Computed values

CdF₃In (Pm-3m) by PBEsol → electron effective mass 0.56 electron masses